According to r²SCAN, Ge3Mg5 (I4/mcm) has an energy above the hull (EAH) of 147 meV per atom, an E_coh per atom of 2.71 eV per atom, a total DOS at the Fermi energy of 0.33 per eV per atom, an unenhanced Sommerfeld coefficient γ of 6.24 mJ/(mol K²) and a mass per unit volume of 3.54 g/cm^3. At the r²SCAN level, Fe3Pt2Rh (P4/mmm) shows an energy above the hull (EAH) of 31 meV per atom, an E_coh per atom of 5.41 eV per atom, a total DOS at the Fermi energy of 0.55 per eV per atom, an unenhanced Sommerfeld coefficient γ of 7.74 mJ/(mol K²), a mass per unit volume of 13.38 g/cm^3 and an E_form (SOC) of -0.264 eV per atom. At the r²SCAN level, W2AlB (P63/mmc) shows an energy above the hull (EAH) of 123 meV per atom, an E_coh per atom of 6.57 eV per atom, a total DOS at the Fermi energy of 0.52 per eV per atom, an unenhanced Sommerfeld coefficient γ of 4.92 mJ/(mol K²), a mass per unit volume of 12.42 g/cm^3 and an E_form (SOC) of -0.124 eV per atom. According to r²SCAN, Co2Ge7Y3 (Cmmm) has an energy above the hull (EAH) of 22 meV per atom, an E_coh per atom of 4.66 eV per atom, a total DOS at the Fermi energy of 0.49 per eV per atom, an unenhanced Sommerfeld coefficient γ of 13.8 mJ/(mol K²) and a mass per unit volume of 6.82 g/cm^3.